Compound	Symmetry	System	Method	Result
Nb2V3As2	C2/m	-	DFT-r2SCAN	NN V–As separation 2.46 Å; NN Nb–As separation 2.68 Å
C9H10N2O4	P-1	-	r2SCAN+rVV10	effective hole mass 2° away from the [11−1] direction 3.4 m_0; effective hole mass along a direction 14° from the a axis 17 m_0
Zr3IrN	Cmcm	Nb_{Zr} defect (15-fold site), 1-in-18 replacement	DFT-r2SCAN	energy of substitution 0.86 eV
LiNbO3-type ZnSnO3	-	ε_biax = +3% in the (11-20) plane	BLYP	cell volume per atom 12.6 Å3/atom